Q: What does DFT-PBEsol give for orthorhombic InAlGa₂As₄ (space group Amm2)?
A: The mixing enthalpy with respect to Amm2 InAl₃As₄ and Amm2 InGa₃As₄ is 2.855 meV atom⁻¹.